1. Sc6SiTe5 in C2/m, No. 12: DFT-r2SCAN single-crystal elastic constant C44 45.5 GPa, single-crystal elastic constant C55 45.5 GPa, single-crystal elastic constant C66 36.1 GPa, single-crystal elastic constant C15 -11.6 GPa, single-crystal elastic constant C25 9.8 GPa, single-crystal elastic constant C35 -0.2 GPa
2. Na2SnBr6 in P-31m: r²SCAN+rVV10 single-crystal elastic constant C11 29.6 GPa, single-crystal elastic constant C12 9.8 GPa, single-crystal elastic constant C13 3.1 GPa, single-crystal elastic constant C33 17.8 GPa, single-crystal elastic constant C44 2.0 GPa, single-crystal elastic constant C15 1.0 GPa